Crystal  Space group  Case  Theory  Result
CaY3Sb4  P2/c  -  r²SCAN+rVV10  states at the Fermi level 0.33 per eV per atom
GaPdRuZr  I-4m2, No. 119  neutral Ru-on-Ga antisite (Ru(Ga)), periodic cell with 32 atoms  GGA-PBEsol  density of states within about 0.4 eV of the Fermi level 0.433 states/eV per atom